{"compound": "CaPb3F8", "space_group": "Pm-3m", "method": "optPBE-vdW", "longitudinal acoustic velocity (polycrystalline average) [km s⁻¹]": 3.963, "aggregate shear-wave velocity VS [km s⁻¹]": 1.949, "θD from the mean sound velocity [K]": 253.7}
{"compound": "Hf3TiGa4Sb4", "space_group": "I4mm", "method": "GGA-PBEsol", "longitudinal acoustic velocity (polycrystalline average) [km s⁻¹]": 4.164, "aggregate shear-wave velocity VS [km s⁻¹]": 2.220, "θD from the mean sound velocity [K]": 271.2}
{"compound": "Zn4TeSe3", "space_group": "Pm-3m", "method": "PET-OMat-S (machine-learned potential)", "longitudinal acoustic velocity (polycrystalline average) [km s⁻¹]": 3.783, "aggregate shear-wave velocity VS [km s⁻¹]": 2.116, "θD from the mean sound velocity [K]": 255.2}
{"compound": "vacancy-ordered double perovskite Rb2SnCl6", "method": "PET-OMat-S (machine-learned potential)", "longitudinal acoustic velocity (polycrystalline average) [km s⁻¹]": 2.391, "aggregate shear-wave velocity VS [km s⁻¹]": 1.334, "θD from the mean sound velocity [K]": 139.7}
{"compound": "RbKHgTe", "space_group": "F-43m", "method": "PET-MAD-S 1.6 (machine-learned potential)", "longitudinal acoustic velocity (polycrystalline average) [km s⁻¹]": 2.328, "aggregate shear-wave velocity VS [km s⁻¹]": 1.315, "θD from the mean sound velocity [K]": 129.7}
{"compound": "Ca4Co", "space_group": "Pm-3m", "method": "PET-OMat-S (machine-learned potential)", "longitudinal acoustic velocity (polycrystalline average) [km s⁻¹]": 4.622, "aggregate shear-wave velocity VS [km s⁻¹]": 2.682, "θD from the mean sound velocity [K]": 273.9}
{"compound": "Cu2Ga2Te3S", "space_group": "C2", "method": "GGA-PBEsol", "longitudinal acoustic velocity (polycrystalline average) [km s⁻¹]": 4.163, "aggregate shear-wave velocity VS [km s⁻¹]": 2.226, "θD from the mean sound velocity [K]": 255.3}
{"compound": "SrCaAgAs", "space_group": "F-43m", "method": "PET-OMAD-S (machine-learned potential)", "longitudinal acoustic velocity (polycrystalline average) [km s⁻¹]": 3.863, "aggregate shear-wave velocity VS [km s⁻¹]": 2.234, "θD from the mean sound velocity [K]": 252.4}
{"compound": "LaPd4Au", "space_group": "Cmmm", "method": "GGA-PBEsol", "longitudinal acoustic velocity (polycrystalline average) [km s⁻¹]": 4.379, "aggregate shear-wave velocity VS [km s⁻¹]": 2.177, "θD from the mean sound velocity [K]": 275.5}
{"compound": "WMn2Si", "space_group": "Fm-3m", "method": "PET-OMat-S (machine-learned potential)", "longitudinal acoustic velocity (polycrystalline average) [km s⁻¹]": 6.302, "aggregate shear-wave velocity VS [km s⁻¹]": 3.340, "θD from the mean sound velocity [K]": 483.0}
{"compound": "TaNbCr2Mo8", "space_group": "C2/m", "method": "HSE06", "longitudinal acoustic velocity (polycrystalline average) [km s⁻¹]": 6.347, "aggregate shear-wave velocity VS [km s⁻¹]": 3.358, "θD from the mean sound velocity [K]": 451.9}
{"compound": "Fe2PbO4", "space_group": "Fd-3m", "method": "SevenNet-0 (machine-learned potential)", "remark": "not the ground state", "longitudinal acoustic velocity (polycrystalline average) [km s⁻¹]": 4.327, "aggregate shear-wave velocity VS [km s⁻¹]": 1.669, "θD from the mean sound velocity [K]": 237.2}
{"compound": "Al3InP4", "space_group": "Cm", "method": "GGA-PBEsol", "longitudinal acoustic velocity (polycrystalline average) [km s⁻¹]": 6.628, "aggregate shear-wave velocity VS [km s⁻¹]": 3.627, "θD from the mean sound velocity [K]": 432.7}